Calculations on SnGeBi2Sb2Te8 (space group #12) with PBEsol (remark: doubtful: it includes the strain energy of another functional's geometry) yield a mixing enthalpy with respect to C2/m SnBiSbTe4 and C2/m GeBiSbTe4 of 1.094 meV/atom.